DFT results

When electron carriers in IrAsSe (space group Pca21, orthorhombic) is calculated with r2SCAN+SOC, the maximum S²σ/τ at 300 K for abs(S) ≥ 100 μV/K is 3.3 ×10¹⁰ W/(m K² s) and the maximum S²σ/τ at 600 K for abs(S) ≥ 100 μV/K is 22 ×10¹⁰ W/(m K² s).
When MgZn4SeTe4 (space group Imm2, orthorhombic) is calculated with DFT-LDA, the average electron effective mass is 0.10 m_0.
When Gd2PuO6 (space group Immm, orthorhombic) is calculated with DFT (r2SCAN), the magnitude of ms(Gd) with SOC is 6.82 Bohr magnetons, the magnitude of ms(Pu) with SOC is 2.04 Bohr magnetons and the net spin moment with SOC is 15.85 μB per formula unit.
We ran r2SCAN+rVV10 on the (100) surface of LaBi3S6 (space group P21/m) and found that its surface energy σ is 0.5 J/m².
We ran DFT (r2SCAN) on Ca2MgPt3Ga4 (space group P-4m2, tetragonal) and found that its C11 is 98.7 GPa, its C12 is 86.5 GPa, its C13 is 88.2 GPa, its C33 is 150 GPa, its C44 is 37.6 GPa and its C66 is 31.9 GPa.
When TiNb8 (space group C2/m, monoclinic) is calculated with DFT (PBEsol), the theoretical density is 8.420 g cm⁻³, the mean NN distance is 2.811 angstrom and the average distance between Ti and its 8 nearest neighbours is 2.833 angstrom.
We ran DFT (r2SCAN) on LaBi3V4O16 (space group C222, orthorhombic) and found that its linear pressure coefficient of Eg is -30.6 meV/GPa, its theoretical volume deformation potential of the band gap aV is 3.61 eV and its K is 118 GPa.
When BaIrO3 (space group Cmcm, orthorhombic) is calculated with DFT (r2SCAN), the magnitude of ms(Ir) with SOC is 0.00 Bohr magnetons and the magnitude of ms(O) with SOC is 0.00 Bohr magnetons.
We ran r2SCAN+rVV10 on Sr5SnSe6 (space group C2/m) and found that its root-mean-square displacement of strontium atoms along a at 298 K is 0.100 angstrom, its rms displacement of Sr along the b axis at 298 K is 0.100 angstrom, its √⟨u_c²⟩ of Sr at 298 K is 0.100 angstrom, its root-mean-square displacement of tin atoms along a at 298 K is 0.125 angstrom, its rms displacement of Sn along the b axis at 298 K is 0.126 angstrom and its √⟨u_c²⟩ of Sn at 298 K is 0.126 angstrom.
We ran DFT (r2SCAN) on La2Pd4AgP3 (space group P-4m2, tetragonal) and found that its Re εr at 633 nm wavelength is 2.8 and its imaginary relative permittivity (2nk) at 633 nm is 12.
We ran DFT (r2SCAN) on CsPO2N2H4 (space group P43212, tetragonal) and found that its Fröhlich polaron constant α of conduction electrons is 3.20, its electron polaron stabilization energy is 108 meV, its electron polaron effective mass is 0.88 m_0, its Fröhlich coupling constant α for holes is 8.08 and its averaged LO-phonon energy ELO is 32 meV.
When post-titanite CaGe2O5 is calculated with DFT (r2SCAN), the vibrational free energy F_vib at T = 50 K is 76 meV/atom, the vibrational free energy F_vib at T = 100 K is 75 meV/atom, the vibrational free energy F_vib at T = 200 K is 69 meV/atom, the vibrational free energy F_vib at T = 298 K is 57 meV/atom, the vibrational free energy F_vib at T = 600 K is -16 meV/atom and the vibrational free energy F_vib at T = 1000 K is -166 meV/atom.
When La2AuAg3 (space group Pmm2) (at 4 GPa) is calculated with DFT-LDA, the density of states N(E) averaged over approximately EF ± 0.2 eV is 0.856 states/eV per atom.
When C10H15ClN4O2S (space group P-1, triclinic) is calculated with r2SCAN+rVV10, the valence-band separation Ev1 − Ev2 is 0.00 eV.
We ran DFT (r2SCAN) on Mg3NF3 (space group Pm-3m, cubic) (at 600 K) and found that its ω at 50% κph accumulation is 112 cm-1 and its ω at 90% κph accumulation is 292 cm-1.
When a 2D slab of ScHCl (space group R-3m, rhombohedral) (1 layer) is calculated with vdW-DF-C09, the cleaving energy is 0.3 J/m².
When AuIn3O6 (space group P-1, triclinic) is calculated with DFT (r2SCAN), the work of adhesion Wad on Ag(111) (r2SCAN) is 0.71 J/m², the r2SCAN interface energy with Ag(111) is 0.97 J/m² and the ratio of work of adhesion to work of cohesion for the interface with Ag(111) (DFT-r2SCAN) is 0.39.
When K4MnRu4(CO3)8·8H2O (space group P-1) is calculated with r2SCAN+U+rVV10, the C24 is -5.1 GPa, the C25 is -0.2 GPa, the C26 is 5.6 GPa, the C34 is -3.1 GPa, the C35 is -1.6 GPa and the C36 is 2.9 GPa.
We ran DFT (PBEsol) on KSrSb (space group P4/nmm) and found that its lowest ω_opt(Γ) (< 0 if imaginary) is 25.45 cm-1, its optical absorption threshold at 10 per micron is 1.842 eV, its reflectivity at 589 nm is 32.26 %, its index of refraction at 589 nm is 3.475, its Im(ñ) at 589 nm is 0.702 and its index of refraction at 193 nm is 1.012.
When holes in C12H10Cl2HgN2O4 (space group P-1) is calculated with HSE06+SOC, the 300 K Seebeck coefficient when doped to 1e+18 carriers per cubic centimeter is 644 μV/K, the 300 K Seebeck coefficient when doped to 1e+19 carriers per cubic centimeter is 446 μV/K, the 300 K Seebeck coefficient when doped to 1e+20 carriers per cubic centimeter is 244 μV/K and the 300 K Seebeck coefficient when doped to 1e+21 carriers per cubic centimeter is 30 μV/K.
We ran r2SCAN+rVV10 on Ba6SeS5 (space group C2/m, monoclinic) (at 300 K) and found that its ω at 50% κph accumulation is 34 cm-1 and its ω at 90% κph accumulation is 80 cm-1.
When Hf3Cu5 (space group P4/mmm, tetragonal) is calculated with DFT (PBEsol), the density of states N(E) averaged over approximately EF ± 0.4 eV is 0.570 states/eV per atom.
When Cd2SeI2 (space group I-4m2, tetragonal) is calculated with r2SCAN+D4, the shear modulus is 7 GPa and the Young's modulus (Y) is 19 GPa.
We ran DFT (r2SCAN) on SnSi3 (space group R-3m, rhombohedral) (remark: without LO-TO splitting) and found that its highest Γ-point phonon frequency is 488 cm-1.
We ran DFT (r2SCAN) on a carbon atom occupying an oxygen site (CO) in a-O60La40 (mean over sites, Fermi level at the valence band's top, against graphite and O2 molecules) (remark: the same calculation in HSE06 failed its lab check; a learned potential made the glass) and found that its formation energy for q = +2 is 2.92 eV, its formation energy for q = +1 is 5.26 eV, its formation energy for q = 0 is 7.94 eV, its formation energy for q = -1 is 10.62 eV and its formation energy for q = -2 is 13.22 eV.
When CrNi9Si2 (space group P4/mmm, tetragonal) is calculated with r2SCAN+SOC, the spin magnetisation is 0.17 T.
When C2/m Al2O3(100) on Ibam Na3AgO2(110) is calculated with r2SCAN+rVV10 with HSE06 band edges, the band offset VBM(Al2O3) − VBM(Na3AgO2) is -3.21 eV and the band offset CBM(Al2O3) − CBM(Na3AgO2) is 1.13 eV.
When teschemacherite (NH4HCO3) is calculated with r2SCAN+rVV10, the C44 is 5.2 GPa, the C55 is 1.6 GPa and the C66 is 16.4 GPa.
When La2Sc2Ge2O (space group I4/mmm, tetragonal) is calculated with DFT (r2SCAN), the Bader partial charge averaged over La sites is 1.28 e, the Bader partial charge averaged over Sc sites is 1.57 e, the Bader partial charge averaged over Ge sites is -2.10 e and the Bader partial charge averaged over O sites is -1.49 e.
When DyAgTe2 (space group P-421m, tetragonal) is calculated with r2SCAN+rVV10, the n(Ag 4d) per atom summed over filled states is 9.9, the Ag 4d-band center vs. VBM (occupied states) is -4.12 eV, the n(Dy 5d) per atom summed over filled states is 2.0, the n(Te 5s) per atom summed over filled states is 1.7, the Te 5s-band center vs. VBM (occupied states) is -11.09 eV and the n(Te 5p) per atom summed over filled states is 4.6.
We ran r2SCAN+rVV10 on Tl(0001) on TaN(10−11) (ε-TaN structure) and found that its interfacial work of separation is 1.45 J/m², its adhesion work (no more than twice the surface energy of the metal) is 0.94 J/m², its equilibrium contact angle is 0 deg and its equilibrium interface separation deq is 2.06 angstrom.
When Ba5Ho8Zn4O21 (space group I4/m, tetragonal) is calculated with DFT (r2SCAN), the electron density-of-states effective mass is 3.2 m_0, the electron effective density of states (Nc) at 300 K is 1.5e+20 cm⁻³, the E_CB2 − E_CB1 is 0.24 eV, the effective mass of a hole (m*h) is 1.5 m_0, the hole DOS effective mass is 2.2 m_0 and the effective density of states for holes at T = 300 K is 8.1e+19 cm⁻³.